Computed values

Ca2CrSbO6 (P21/c), at 600 K by r2SCAN+U => cubic anharmonicity of the forces at classical thermal amplitudes as a percentage of the harmonic term 21, 4ph percentage of the scattering rate of heat-carrying modes 14, 100 × κ<sub>C</sub>/(κ<sub>P</sub> + κ<sub>C</sub>) 19
Ga<sub>5</sub>P<sub>3</sub>Te<sub>3</sub> (Pmm2), 300 K by r2SCAN+rVV10 => cubic anharmonicity of the forces at classical thermal amplitudes as a percentage of the harmonic term 16, 4ph percentage of the scattering rate of heat-carrying modes 13, 100 × κ<sub>C</sub>/(κ<sub>P</sub> + κ<sub>C</sub>) 1
defect chalcopyrite Ga<sub>2</sub>HgSe<sub>4</sub> (I-4), 300 K by r2SCAN+rVV10 => cubic anharmonicity of the forces at classical thermal amplitudes as a percentage of the harmonic term 20, 4ph percentage of the scattering rate of heat-carrying modes 15, 100 × κ<sub>C</sub>/(κ<sub>P</sub> + κ<sub>C</sub>) 3
MnNiO<sub>2</sub>F<sub>2</sub> (P2/c), 300 K by r2SCAN+U => cubic anharmonicity of the forces at classical thermal amplitudes as a percentage of the harmonic term 15, 4ph percentage of the scattering rate of heat-carrying modes 5, 100 × κ<sub>C</sub>/(κ<sub>P</sub> + κ<sub>C</sub>) 2
W<sub>2</sub>NdRbO<sub>8</sub> (C2/c), 600 K by r2SCAN => cubic anharmonicity of the forces at classical thermal amplitudes as a percentage of the harmonic term 21, 4ph percentage of the scattering rate of heat-carrying modes 12, 100 × κ<sub>C</sub>/(κ<sub>P</sub> + κ<sub>C</sub>) 27
BeZnTe<sub>2</sub> (Cm), 600 K by r2SCAN+rVV10 => cubic anharmonicity of the forces at classical thermal amplitudes as a percentage of the harmonic term 28, 4ph percentage of the scattering rate of heat-carrying modes 19, 100 × κ<sub>C</sub>/(κ<sub>P</sub> + κ<sub>C</sub>) 1
CsSbO2 (C2/c), at 300 K by r2SCAN => cubic anharmonicity of the forces at classical thermal amplitudes as a percentage of the harmonic term 19, 4ph percentage of the scattering rate of heat-carrying modes 24, 100 × κ<sub>C</sub>/(κ<sub>P</sub> + κ<sub>C</sub>) 10
ZnCaBaSb<sub>2</sub> (Cmc2<sub>1</sub>), 300 K by r2SCAN+rVV10 => cubic anharmonicity of the forces at classical thermal amplitudes as a percentage of the harmonic term 20, 4ph percentage of the scattering rate of heat-carrying modes 10, 100 × κ<sub>C</sub>/(κ<sub>P</sub> + κ<sub>C</sub>) 6
SrAlIO6 (P-31c), at 300 K by r2SCAN => cubic anharmonicity of the forces at classical thermal amplitudes as a percentage of the harmonic term 12, 4ph percentage of the scattering rate of heat-carrying modes 4, 100 × κ<sub>C</sub>/(κ<sub>P</sub> + κ<sub>C</sub>) 3
Ni<sub>4</sub>ZrHf<sub>2</sub>Sb<sub>4</sub> (I-42m), 600 K by r2SCAN => cubic anharmonicity of the forces at classical thermal amplitudes as a percentage of the harmonic term 19, 4ph percentage of the scattering rate of heat-carrying modes 5, 100 × κ<sub>C</sub>/(κ<sub>P</sub> + κ<sub>C</sub>) 5
Ag<sub>6</sub>TeO<sub>6</sub> (R-3), 300 K by r2SCAN => cubic anharmonicity of the forces at classical thermal amplitudes as a percentage of the harmonic term 19, 4ph percentage of the scattering rate of heat-carrying modes 20, 100 × κ<sub>C</sub>/(κ<sub>P</sub> + κ<sub>C</sub>) 34
CdCa<sub>2</sub>TeO<sub>6</sub> (P2<sub>1</sub>/c), 300 K by r2SCAN => cubic anharmonicity of the forces at classical thermal amplitudes as a percentage of the harmonic term 15, 4ph percentage of the scattering rate of heat-carrying modes 18, 100 × κ<sub>C</sub>/(κ<sub>P</sub> + κ<sub>C</sub>) 21
MoInMg<sub>2</sub>O<sub>6</sub> (P1), 600 K by r2SCAN+U => cubic anharmonicity of the forces at classical thermal amplitudes as a percentage of the harmonic term 23, 4ph percentage of the scattering rate of heat-carrying modes 8, 100 × κ<sub>C</sub>/(κ<sub>P</sub> + κ<sub>C</sub>) 19
GaP (P4<sub>2</sub>/mnm), 600 K by r2SCAN => cubic anharmonicity of the forces at classical thermal amplitudes as a percentage of the harmonic term 24, 4ph percentage of the scattering rate of heat-carrying modes 22, 100 × κ<sub>C</sub>/(κ<sub>P</sub> + κ<sub>C</sub>) 1
wurtzite BeO, 300 K by r2SCAN => cubic anharmonicity of the forces at classical thermal amplitudes as a percentage of the harmonic term 12, 4ph percentage of the scattering rate of heat-carrying modes 5, 100 × κ<sub>C</sub>/(κ<sub>P</sub> + κ<sub>C</sub>) 0.00
Mn5O9F (P1), at 600 K by r2SCAN+U+rVV10 => cubic anharmonicity of the forces at classical thermal amplitudes as a percentage of the harmonic term 19, 4ph percentage of the scattering rate of heat-carrying modes 8, 100 × κ<sub>C</sub>/(κ<sub>P</sub> + κ<sub>C</sub>) 4
FeGeB<sub>2</sub>O<sub>6</sub> (P-1), 600 K by r2SCAN+U => cubic anharmonicity of the forces at classical thermal amplitudes as a percentage of the harmonic term 17, 4ph percentage of the scattering rate of heat-carrying modes 8, 100 × κ<sub>C</sub>/(κ<sub>P</sub> + κ<sub>C</sub>) 6
NbRhBa<sub>2</sub>O<sub>6</sub> (P6<sub>3</sub>/mmc), 300 K by r2SCAN => cubic anharmonicity of the forces at classical thermal amplitudes as a percentage of the harmonic term 14, 4ph percentage of the scattering rate of heat-carrying modes 6, 100 × κ<sub>C</sub>/(κ<sub>P</sub> + κ<sub>C</sub>) 11
WCa<sub>2</sub>N<sub>3</sub> (P-1), 300 K by r2SCAN => cubic anharmonicity of the forces at classical thermal amplitudes as a percentage of the harmonic term 15, 4ph percentage of the scattering rate of heat-carrying modes 9, 100 × κ<sub>C</sub>/(κ<sub>P</sub> + κ<sub>C</sub>) 12
Sc<sub>7</sub>BCl<sub>12</sub> (R3), 600 K by r2SCAN => cubic anharmonicity of the forces at classical thermal amplitudes as a percentage of the harmonic term 28, 4ph percentage of the scattering rate of heat-carrying modes 9, 100 × κ<sub>C</sub>/(κ<sub>P</sub> + κ<sub>C</sub>) 21
Ta<sub>3</sub>TiO<sub>6</sub> (R-3), 300 K by r2SCAN+U => cubic anharmonicity of the forces at classical thermal amplitudes as a percentage of the harmonic term 13, 4ph percentage of the scattering rate of heat-carrying modes 2, 100 × κ<sub>C</sub>/(κ<sub>P</sub> + κ<sub>C</sub>) 2
Ca<sub>2</sub>Ba<sub>2</sub>SbAsO (I4mm), 300 K by r2SCAN+rVV10 => cubic anharmonicity of the forces at classical thermal amplitudes as a percentage of the harmonic term 16, 4ph percentage of the scattering rate of heat-carrying modes 9, 100 × κ<sub>C</sub>/(κ<sub>P</sub> + κ<sub>C</sub>) 3
MnPSe3 (R-3), at 600 K by r2SCAN+rVV10 => cubic anharmonicity of the forces at classical thermal amplitudes as a percentage of the harmonic term 24, 4ph percentage of the scattering rate of heat-carrying modes 13, 100 × κ<sub>C</sub>/(κ<sub>P</sub> + κ<sub>C</sub>) 12
NiGeO3 (R-3), at 600 K by r2SCAN+U => cubic anharmonicity of the forces at classical thermal amplitudes as a percentage of the harmonic term 18, 4ph percentage of the scattering rate of heat-carrying modes 6, 100 × κ<sub>C</sub>/(κ<sub>P</sub> + κ<sub>C</sub>) 6
ErMn₂O₅ (#55), at a temperature of 600 K by r2SCAN+U => cubic anharmonicity of the forces at classical thermal amplitudes as a percentage of the harmonic term 19, 4ph percentage of the scattering rate of heat-carrying modes 8, 100 × κ<sub>C</sub>/(κ<sub>P</sub> + κ<sub>C</sub>) 14
TiPdO<sub>4</sub> (Cmmm), 600 K by r2SCAN => cubic anharmonicity of the forces at classical thermal amplitudes as a percentage of the harmonic term 19, 4ph percentage of the scattering rate of heat-carrying modes 17, 100 × κ<sub>C</sub>/(κ<sub>P</sub> + κ<sub>C</sub>) 8
Li<sub>4</sub>GeO<sub>4</sub> (Cmcm), 300 K by r2SCAN => cubic anharmonicity of the forces at classical thermal amplitudes as a percentage of the harmonic term 20, 4ph percentage of the scattering rate of heat-carrying modes 5, 100 × κ<sub>C</sub>/(κ<sub>P</sub> + κ<sub>C</sub>) 6
MgWO4 (Pbcn), at 300 K by r2SCAN => cubic anharmonicity of the forces at classical thermal amplitudes as a percentage of the harmonic term 14, 4ph percentage of the scattering rate of heat-carrying modes 4, 100 × κ<sub>C</sub>/(κ<sub>P</sub> + κ<sub>C</sub>) 7
BaNiMo2O8 (R-3), at 300 K by r2SCAN+U => cubic anharmonicity of the forces at classical thermal amplitudes as a percentage of the harmonic term 15, 4ph percentage of the scattering rate of heat-carrying modes 13, 100 × κ<sub>C</sub>/(κ<sub>P</sub> + κ<sub>C</sub>) 18
BeGeP<sub>2</sub> (I-42d), 300 K by r2SCAN => cubic anharmonicity of the forces at classical thermal amplitudes as a percentage of the harmonic term 14, 4ph percentage of the scattering rate of heat-carrying modes 5, 100 × κ<sub>C</sub>/(κ<sub>P</sub> + κ<sub>C</sub>) 0.00
IrCrLaO<sub>6</sub> (P-31c), 300 K by r2SCAN+U => cubic anharmonicity of the forces at classical thermal amplitudes as a percentage of the harmonic term 16, 4ph percentage of the scattering rate of heat-carrying modes 6, 100 × κ<sub>C</sub>/(κ<sub>P</sub> + κ<sub>C</sub>) 6
Cu<sub>2</sub>PO<sub>4</sub>F (C2/c), 300 K by r2SCAN => cubic anharmonicity of the forces at classical thermal amplitudes as a percentage of the harmonic term 15, 100 × κ<sub>C</sub>/(κ<sub>P</sub> + κ<sub>C</sub>) 51